Compound; Method; ΔEc (GaSb relative to InAs0.9375Sb0.0625) [eV]; ΔEv (InAs0.9375Sb0.0625 relative to GaSb) [eV]; Computed band gap Eg of InAs0.9375Sb0.0625 [eV]; Computed band gap Eg of GaSb [eV]
InAs0.9375Sb0.0625/GaSb on InAs0.8125Sb0.1875(001); HSE06+SOC; 0.814; -0.483; 0.132; 0.463